Computed values

formula  space group  case  theory  remark  cleaving energy [J m-2]
HgTeSe2  C2/m  sheet, 2 layers  DFT (LDA)  -  0.51
Sn2GeS2Se4  C2/m, No. 12  freestanding sheet, 1-layer  PET-OMat-S+D3(BJ) (machine-learned potential)  -  0.36
Ag2TeCl6  R-3  sheet, 2 layers  rev-vdW-DF2  -  0.23
As3Se4  R-3m, No. 166  freestanding sheet, 2 monolayers  rev-vdW-DF2  doubtful  0.36
TaW4S8Se2  Cm  sheet, 2 layers  r²SCAN+D3(BJ)-ATM  -  0.35
HfS2  R-3m, No. 166  freestanding sheet, 3 monolayers  MACE-MPA-0+D3(BJ) (machine-learned potential)  -  0.36
SnZrS2Te2  Pm, No. 6  freestanding sheet, 2 monolayers  rVV10  doubtful  0.36
LaFAt2  R3m  sheet, 2 layers  rVV10  -  0.32
gamma-InSe  -  freestanding sheet, 2 monolayers  r²SCAN+D4  -  0.20
Ga4TeS3  Cm, No. 8  freestanding sheet, 1-layer  PET-OMAD-S+D3(BJ) (machine-learned potential)  -  0.43
alpha-ZrI2  P21/m  sheet, 1 layer  r²SCAN+D3(BJ)  -  0.27
Bi2Se2Te  R3m, No. 160  freestanding sheet, 1-layer  r²SCAN+D3(BJ)  -  0.33